Calculated properties

r²SCAN gives Al2Ge2O7 (space group C2/c) a calculated Eg^dir of 4.43 eV.